DFT results

Rb3Y2NpTe6 (C2/m); r2SCAN+rVV10; energy separation between the spin-up and spin-down valence band maxima: 0.64 eV; energy separation between the spin-up and spin-down conduction band minima: 0.15 eV
Cd4AsTe2I (I-42m); r2SCAN+rVV10; energy above the hull (EAH): 15 meV atom⁻¹; atomization energy per atom: 2.28 eV per atom; calculated density: 5.55 g/cm³; SOC-corrected formation energy: -0.420 eV per atom
Bi2F7 (P21/m); r2SCAN+rVV10; electron effective mass: 5.30 m_0
Fe2V(PO4)3 (C2/c); r2SCAN+U; P–O nearest-neighbor distance: 1.51 Å; Fe–O nearest-neighbor distance: 1.90 Å; V–O nearest-neighbor distance: 2.04 Å
Sr3In2Ge3O12 (Ia-3d); r2SCAN meta-GGA; shear modulus G: 61.2 GPa; tensile modulus: 158 GPa; negative ratio of transverse to axial strain: 0.29; calculated density: 5.58 g/cm³; hydrostatic bulk modulus: 126 GPa; universal anisotropic index: 0.11
silver indium telluride (I-42d), antisite Te on the In sublattice (Te_In); r2SCAN+rVV10 with HSE06 band edges; unpaired-spin count for q = +1: 0.00; unpaired-spin count for q = 0: 1; unpaired-spin count for q = -1: 0.00
InAsS3 (Pnma); r2SCAN+rVV10; electron DOS effective mass: 1.2 m_0; effective density of states for electrons at room temperature: 3.2e+19 per cm³; energy distance from the lowest conduction band to the next: 0.05 eV; effective mass of a hole (m*h): 1.3 m_0; mdh*: 5.4 m_0; valence-band effective DOS at room temperature: 3.2e+20 per cm³
SrMn(PO4)2 (P-3); r2SCAN with spin–orbit coupling; spin magnetisation: 0.25 T
CrAl7(201) surface (Cmmm); r2SCAN meta-GGA; γ_surf: 1.12 J/m2
La2Pd2O7 (Fd-3m), at T = 300 K; r2SCAN meta-GGA; median mean free path Λ of thermal energy carriers: 91 nm; median velocity of the phonons responsible for heat conduction: 3.0 km s⁻¹; τ_median of heat-conducting phonons: 18 ps
Pd2Te3 (R-3m); DFT-LDA; volume: 22.3 A^3/atom
Ca0.5Sr0.5SnO3 (Pnma), random alloy; r2SCAN meta-GGA; mean nearest-neighbour Ca–O distance: 2.57 Å; mean nearest-neighbour Sr–O distance: 2.64 Å
InAl2As3 (I-4m2); DFT (PBEsol); lowest optical phonon frequency at Γ (imaginary shown as negative): 60.96 cm^-1
BaSr2CuF8 (P-1); r2SCAN+U; average Bader volume of Ba: 23.5 Å3; average Bader volume of Sr: 16.9 Å3; average Bader volume of Cu: 11.5 Å3; average Bader volume of F: 15.7 Å3
La3Pd4Ge4 (Immm); phonons alone in PBEsol, at 300 K; electronic mean free path ℓ at room temperature: 2.3 nm
LaSn2S4 (Cmcm); r2SCAN+rVV10; La-5d N(EF) per eV per La atom: 0.22; La-4f N(EF) per eV per La atom: 0.098; Sn-5s N(EF) per eV per Sn atom: 0.47; Sn-5p N(EF) per eV per Sn atom: 0.097; S-3p N(EF) per eV per S atom: 0.34
Na3H5Se4O16 (P-1); r2SCAN meta-GGA; hole effective mass at 18° from the b axis: 18 m_0; hole effective mass mh* at 3° from [100]: 27 m_0; mh* (8° from c*): 45 m_0
RbNa3Ag2As2 (Pm); r2SCAN+rVV10; effective electron mass in the b direction: 0.16 m_0; electron effective mass along a direction 19° from the reciprocal axis c*: 0.30 m_0; conduction-band effective mass at 19° from the a axis: 0.44 m_0
interface of In0.5Al0.1875Ga0.3125As with In0.25Al0.75As0.8125Sb0.1875, pseudomorphic on InP(001); HSE06 with spin–orbit coupling; conduction-band edge of In0.25Al0.75As0.8125Sb0.1875 above that of In0.5Al0.1875Ga0.3125As: 0.671 eV; valence-band edge of In0.5Al0.1875Ga0.3125As above that of In0.25Al0.75As0.8125Sb0.1875: 0.0505 eV; calculated energy gap of In0.5Al0.1875Ga0.3125As: 0.931 eV; calculated energy gap of In0.25Al0.75As0.8125Sb0.1875: 1.65 eV
La2MgPt3P4 (P-4m2); r2SCAN meta-GGA; ε′(633 nm): 6.3; dielectric loss factor ε″ at 633 nm wavelength: 14
Al3.778Bi0.222C3 (R-3m), random alloy; r2SCAN meta-GGA (remark: The cell didn't keep the structure that is given, since its atoms moved up to 1.0 Å from their sites, so its values are those of a distorted form); mixing energy per atom (ΔE_mix): 79.2 meV atom⁻¹; interaction parameter Ω: 2.640 eV per shared site; calculated density: 3.64 g/cm³; deviation from Vegard's law, (V − V_Vegard)/V_Vegard: 0.6 %
Li3Ca2TaO6 (C2/m); r2SCAN meta-GGA; energy above the hull (EAH): 40 meV atom⁻¹; atomization energy per atom: 5.67 eV per atom; calculated density: 4.57 g/cm³; SOC-corrected formation energy: -2.839 eV per atom
Y2MgHfO6 (R3); r2SCAN meta-GGA; formation enthalpy: -3.63 eV per atom
HgZnSeS (R3m), p-type conduction; HSE06 with spin–orbit coupling; largest ratio of power factor to scattering time at room temperature with a thermopower of at least 100 μV/K in magnitude: 8.9 ×10¹⁰ W/(m K² s)
La2Au2Zn (P4/mbm); r2SCAN meta-GGA; volume-normalized absorption cross section of a small nanosphere in water (400–700 nm): 27 μm²/μm³; volume-normalized absorption cross section of a small nanosphere in water (700–1350 nm): 5.1 μm²/μm³
ScPd4Al3(11-20) surface (R-3m); r2SCAN meta-GGA; work function Φ: 4.36 eV
Sc4GeTe3 (Pm-3m); r2SCAN+rVV10; magnetic moment: 0.00 Bohr magnetons per atom
PdPuO4 (P21/c); r2SCAN+U; energy above the hull (EAH): 164 meV atom⁻¹; calculated density: 8.57 g/cm³
Li3AsO4 (Pmn21), at 600 K; r2SCAN meta-GGA; ω at 50% κph accumulation (100 nm grains): 100 cm^-1; ω at 90% κph accumulation (100 nm grains): 277 cm^-1
LiBiPd2O4 (P4/nmm); r2SCAN shifted to the HSE06 gap; calculated absorption onset relative to the band gap: 0.58 eV; direct absorption onset at α = 10 μm⁻¹: 2.90 eV; optical absorption coefficient for vertical transitions at a wavelength of 589 nm: 0.00 per μm; η_max of an ideal 0.5 μm thick solar cell (direct transitions only): 11.8 %
K4TlBr5 (I4/m); r2SCAN shifted to the HSE06 gap with spin–orbit coupling; long-wavelength refractive index: 1.75; ε_inf: 3.06; RI at 589 nm: 1.80; double refraction at long wavelengths: 0.030; Δn(589 nm): 0.046; Abbe coefficient: 20
cubic dicalcium silicide; r2SCAN meta-GGA; calculated density: 1.96 g/cm³; energy relative to competing phases: -43 meV atom⁻¹; atomization energy per atom: 3.49 eV per atom [observed: Ca2Si (PbCl2 type, Pnma): density 2.17 g/cm³]